1. Ba2F2ICl (P4mm): DFT-PBEsol (remark: doubtful: the cell and its end members may not have kept one structure) mixing enthalpy with respect to P4/nmm BaFI and P4/nmm BaFCl 22.48 meV/atom